Computed values

crystal  space group  theory  CBM effective mass [m0]
C₈H₂₀N₂O₂S  C2/c  r2SCAN+rVV10  1.50
CsNa2CrO4  I-42m  r2SCAN+U  5.00
K2Pb(OH)6  R-3  r²SCAN  0.51
GaInZnS₄  I4̄  GGA-PBEsol  0.19